Calculated properties

DFT (r2SCAN) gives ScZnGa (space group P-6m2) an absorptive part of the interband relative permittivity at 3 eV of 14 and an absorptive part of the interband relative permittivity at 5 eV of 13.
DFT (r2SCAN) gives ordered NiGe<sub>0.25</sub>Si<sub>0.75</sub> (space group #11) (at 300 kelvin) a force from third-order IFCs as % of that from second-order IFCs at classical thermal displacements of 18, a percent of heat-carrying phonon scattering due to four-phonon processes of 3 and a wave-like tunneling share of κ<sub>L</sub> in percent of 4.
r2SCAN with HSE06 band edges predicts that Mg substituting for La in Ba<sub>2</sub>LaO<sub>6</sub>Ta (space group #14) has a zero-phonon line for electron capture in charge state 0 of 4.11 eV, a structural relaxation energy after a defect of charge 0 captures an electron of 1.26 eV, a mean energy of the phonons coupled to electron capture by a center of charge 0 of 45 meV, a lower limit of the Huang-Rhys parameter for electron capture at q = 0 of 28.2, a classical barrier for nonradiative electron capture in the 0 charge state of 1.61 eV and a PL peak position for radiative electron capture by the 0 charge state of 2.85 eV.
DFT (PBEsol) predicts that N<sub>2</sub>Sc<sub>3</sub> (space group #164) has a square-wire resistivity ρ (w = 8 nm, T = 300 K) of 25.3 μΩ·cm.
DFT (r2SCAN) predicts that Ag<sub>2</sub>GaSnSr (space group #107) has a reflectivity for light of wavelength 450 nm of 49 %, a reflectivity for light of wavelength 550 nm of 52 %, a reflectivity for light of wavelength 633 nm of 56 % and a reflectivity for light of wavelength 650 nm of 55 %.
r2SCAN+rVV10 gives a (110)-oriented surface of Cu<sub>2</sub>SiTe<sub>3</sub> (space group #9) a surface energy σ of 0.50 J/m².
DFT (r2SCAN) predicts that Pd5CdSe (space group P4/mmm) has a volume-normalised absorption cross-section of a small spherical particle in water over 400–700 nm of 18 μm²/μm³ and a volume-normalised absorption cross-section of a small spherical particle in water over 700–1350 nm of 3.3 μm²/μm³.
r2SCAN+U+rVV10 shifted to the HSE06 gap gives (NH4)2VO(P2O7) (space group P4bm) an index of refraction at 589 nm for light polarized perpendicular to the c-axis of 1.61 and a n<sub>c</sub>(589 nm) of 1.70.
hybrid DFT (HSE06) gives a neutral Ir-on-Ti antisite in Ir<sub>2</sub>TaTi (space group #123) (32-atom simulation cell, with respect to the elemental phases) (remark: doubtful: it includes the strain energy of another functional's geometry) a formation energy E<sub>f</sub> of 0.91 eV.
DFT (r2SCAN) gives Ba<sub>3</sub>InZn<sub>2</sub> (space group #123) a Zn-site V<sub>zz</sub> of 0.70 ×10²¹ V/m², a η of the EFG at Zn of 0.00, a modulus of the zinc nuclear quadrupole coupling e²Qq/h of 2.06 MHz, a highest pure quadrupole resonance frequency of zinc of 0.618 MHz, an In-site V<sub>zz</sub> of -6.11 ×10²¹ V/m² and a η of the EFG at In of 0.00.
DFT (r2SCAN) predicts that CaO<sub>6</sub>Pb<sub>2</sub>W (space group #14) has a 2p orbital population per O atom (occupied states) of 5.0 and a DOS-weighted average of E − E<sub>VBM</sub> over occupied O 2p states of -2.61 eV.
DFT (r2SCAN) predicts that D022 Pd<sub>3</sub>V has a mean phonon frequency ⟨ω⟩ for V atoms of 177 cm^-1 and a mean phonon frequency ⟨ω⟩ for Pd atoms of 146 cm^-1.
DFT (r2SCAN) gives AuMg<sub>2</sub>Sn (space group #123) a ρλ along the worst axis of 10.9 ×10⁻¹⁶ Ω m².
PBEsol+D3 gives Ag<sub>2</sub>In<sub>2</sub>S<sub>5</sub>Zn (space group #8) (remark: doubtful: the gap is so narrow that the bands may be inverted) an orientationally averaged effective hole mass (harmonic average) of 0.714 m_e.
r2SCAN+U gives Cs2PuBr4 (space group I4/mmm) a magnitude of the Pu spin magnetic moment with spin-orbit coupling of 5.35 μ_B and a net spin moment with SOC of 5.87 μB per formula unit.
DFT (PBEsol) gives K<sub>4</sub>NiP<sub>2</sub>S<sub>8</sub> (space group #2) an enthalpy of formation of -0.86 eV per atom.
hybrid DFT (HSE06) predicts that HfO<sub>8</sub>Te<sub>3</sub> (space group #206) has a net magnetic moment μ of 0.00 μB per atom.
DFT (r2SCAN) predicts that NbZr<sub>5</sub> (space group #189) has a mean Bader charge on zirconium atoms of 0.31 e and a mean Bader charge on niobium atoms of -1.53 e.
r2SCAN+rVV10 predicts that CuGaLa<sub>3</sub>Se<sub>7</sub> (space group #173) has a mean Bader basin volume V<sub>Bader</sub> of La of 21.4 Å³, a mean Bader basin volume V<sub>Bader</sub> of Cu of 14.6 Å³, a mean Bader basin volume V<sub>Bader</sub> of Ga of 13.3 Å³ and a mean Bader basin volume V<sub>Bader</sub> of Se of 30.1 Å³.
Stillinger-Weber (force field) predicts that CdSTe<sub>2</sub>Zn<sub>2</sub> (space group #119) (uniaxial [001] strain of -1.5%) has a lowest zone-centre optic mode frequency (negative when imaginary) of 71.55 cm^-1.
r2SCAN+SOC predicts that LaZn<sub>3</sub> (space group #59) has an enthalpy of formation of -0.34 eV per atom.
r2SCAN+rVV10 predicts that the SnS<sub>2</sub> monolayer/Pt(111) interface has a W<sub>ad</sub> (unrelaxed) of 1.617 J/m², an interlayer spacing at the contact of 2.059 Å, a contact work function of 5.861 eV and a change in E<sub>vac</sub> after adding the 2D layer of -0.665 eV.
r2SCAN+rVV10 gives GePuRbTe<sub>3</sub> (space group #11) a mean Bader basin volume V<sub>Bader</sub> of Rb of 29.1 Å³, a mean Bader basin volume V<sub>Bader</sub> of Pu of 23.0 Å³, a mean Bader basin volume V<sub>Bader</sub> of Ge of 22.6 Å³ and a mean Bader basin volume V<sub>Bader</sub> of Te of 47.2 Å³.
DFT (r2SCAN) predicts that IrLa<sub>2</sub>Ni<sub>3</sub>Si<sub>4</sub> (space group #115) has a mean Bader charge on lanthanum atoms of 1.53 e, a mean Bader charge on nickel atoms of -0.60 e, a mean Bader charge on iridium atoms of -1.76 e and a mean Bader charge on silicon atoms of 0.12 e.
DFT (r2SCAN) gives MgN<sub>5</sub>O<sub>2</sub>P<sub>3</sub>Sr (space group #14) (at 600 kelvin) a κ<sub>L</sub> along a of 2.5 W/m·K, a phonon thermal conductivity along b of 2.5 W/m·K and a lattice thermal conductivity along the c axis of 2.0 W/m·K.
r2SCAN+rVV10 gives Be<sub>2</sub>F<sub>8</sub>PbTl<sub>2</sub> (space group #166) a formation energy relative to the convex hull of 0.0 meV/atom, a cohesive energy of 4.61 eV per atom, a density of 6.99 g cm⁻³ and a formation enthalpy with spin-orbit coupling of -2.801 eV per atom.
r2SCAN+rVV10 gives the rhombohedral CaCN<sub>2</sub>(01-12)/orthorhombic SiSe<sub>2</sub>(110) interface a work of separation (WoS) of 0.242 J/m², a shortest film–substrate distance of 3.13 Å and an interfacial dipole shift of 0.00533 eV.
DFT (r2SCAN) predicts that Ca<sub>3</sub>NSb (space group #194) has a mean Bader basin volume V<sub>Bader</sub> of Ca of 15.0 Å³, a mean Bader basin volume V<sub>Bader</sub> of Sb of 57.9 Å³ and a mean Bader basin volume V<sub>Bader</sub> of N of 17.6 Å³.
DFT (r2SCAN) predicts that the 193Ir Mössbauer spectrum of Cr4RuIr3 (space group I4/mmm) has an average isomer shift relative to Ir metal of 1.27 mm/s.
r2SCAN+U gives NiPtO4 (space group Cmmm) a shear modulus μ of 73.8 GPa, an E of 195 GPa, a ν of 0.32, a density of 8.42 g cm⁻³, a bulk modulus −V(∂P/∂V) of 172 GPa and a universal anisotropic index of 4.0.
r2SCAN+U predicts that MnFe3Cr2(PO4)6 (space group P1) has a 3p orbital population per P atom (occupied states) of 1.0, a DOS-weighted average of E − E<sub>VBM</sub> over occupied P 3p states of -5.98 eV, a 2p orbital population per O atom (occupied states) of 5.1 and a DOS-weighted average of E − E<sub>VBM</sub> over occupied O 2p states of -3.77 eV.
r2SCAN with the coupling to phonons gives ZrRuCu (space group Cmcm) an electronic specific heat coefficient γ calculated with r2SCAN of 7.08 mJ/(mol K²).